formula  space group  method  result
GeMnTaV  F4̄3m  PBEsol  conventional cell volume 220.0 Å³; number of formula units Z 4; volume per atom 13.75 Å³
double perovskite Ba₂MgO₆W  Fm3̄m  r2SCAN  conventional cell volume 534.3 Å³; number of formula units Z 4; volume per atom 13.36 Å³
Co2Sb2O5  P21/c  r2SCAN+U+rVV10  conventional cell volume (18 atoms) 268.4 Å³; volume per atom 14.91 Å³
VW  Imma  r2SCAN  conventional cell volume 116.0 Å³; number of formula units Z 4
C₂Hf₂NTa  P3̄m1  r2SCAN  conventional cell volume (6 atoms) 70.32 Å³; volume per atom 11.72 Å³
CoFe₄  Fmmm  r2SCAN+rVV10  conventional cell volume 228.6 Å³; number of atoms in the cell 20
As₂Ti  Pnnm  PBEsol  conventional cell volume 399.8 Å³; number of formula units Z 8
MnRbS₃Zr  Cmcm  r2SCAN  conventional cell volume 569.5 Å³; number of atoms in the cell 24